DFT results

When RbK2TaSe4 (I-42m) is calculated with r²SCAN+rVV10, the convex hull distance ΔE_hull is 25 meV/atom, the atomization energy per atom is 4.03 eV atom⁻¹, the crystal density is 4.22 g/cm^3 and the energy of formation including the spin-orbit interaction is -1.298 eV atom⁻¹. When AgCrO3F (C2/m) is calculated with r2SCAN meta-GGA (remark: without LO-TO splitting), the ω_max(Γ) is 986 cm-1. When Sr5Te3SSe (Cm) is calculated with SevenNet-0 (machine-learned potential), the K_0 is 35 GPa. When ordered Ba0.8Sr0.2 (R-3m) is calculated with r2SCAN meta-GGA, the crystal density is 3.23 g/cm^3. We ran r2SCAN meta-GGA on Sr6RhGa2 (P-62m) and found that its L* is 79, its a* (CIELAB colour) is -1, its color parameter b* is 11 and its metric chroma C*_ab is 11. We ran r2SCAN meta-GGA on BaSi4O9 (P-6c2) and found that its low-frequency dielectric constant is 7.9. When the orthorhombic barium cerate (010)/cubic lead selenide (100) heterojunction is calculated with r²SCAN+rVV10 with HSE06 band edges, the E_v(BaCeO3) - E_v(PbSe) is -2.17 eV. When Ca2PdSn8 (P4/mmm) is calculated with r2SCAN meta-GGA, the reflectance at 450 nm is 72 %, the reflectance at 550 nm is 78 %, the reflectance at 633 nm is 78 % and the reflectance at 650 nm is 78 %.